DFT results

## HoSnTi3 (P-3)
r²SCAN results
volume of the unit cell: 243.2 Å³
number of atoms in the cell: 10
volume per atom: 24.32 Å³

## BeFeMnSi (I-4m2)
r²SCAN results
unit cell volume (8 atoms): 81.36 Å³
volume per atom: 10.17 Å³

## rutile O2Sn (P42/mnm)
GGA-PBE results
unit cell volume: 76.98 Å³
number of atoms in the cell: 6

## AlBiCa2O6 (R3)
r²SCAN results
unit-cell volume (hexagonal axes, Z = 3): 382.9 Å³